Formula  Symmetry  System  Functional  Result
orthorhombic Cl₃Cs₂Tl  Immm  +0.75% biaxial strain in the (001) plane  SCAN0  calculated VBM–CBM gap 5.9 eV
hexagonal BaO₉Sr₂Tc₃  P6₃/mmc  -  HSE06  calculated VBM–CBM gap 2.8 eV
tetragonal Mn₂VZn  P4/mmm  -  r2SCAN  cell volume per atom 14 A^3/atom
monoclinic Cu₂Ga₂ScZn₂  C2/m  -  r2SCAN  magnitude of the Cu quadrupole coupling constant 6.81 MHz; highest-frequency Cu NQR line 3.66 MHz; electric field gradient Vzz at Zn 3.70 ×10²¹ V/m²; asymmetry parameter η of the Zn EFG tensor 0.41; magnitude of the Zn quadrupole coupling constant 10.9 MHz; highest-frequency Zn NQR line 3.18 MHz
tetragonal Hf₂RhZr  P4/mmm  -0.8% uniaxial strain along [110]  r2SCAN  calculated VBM–CBM gap 0.0 eV
orthorhombic Ga₇In₂Sn  Cmmm  -  r2SCAN  interband contribution to ε2 at 0.5 eV 161; interband contribution to ε2 at 0.75 eV 122; interband contribution to ε2 at 1 eV 92; interband contribution to ε2 at 1.25 eV 63; interband contribution to ε2 at 1.5 eV 50; interband contribution to ε2 at 2 eV 27
AgSe2  Pa-3  -  r2SCAN  ⟨q_Bader⟩(Ag) 0.41 e; ⟨q_Bader⟩(Se) -0.21 e
tetragonal Al₈Cu₄Zr  I4/mmm  -  r2SCAN  ⟨q_Bader⟩(Zr) 1.20 e; ⟨q_Bader⟩(Cu) -1.71 e; ⟨q_Bader⟩(Al) 0.71 e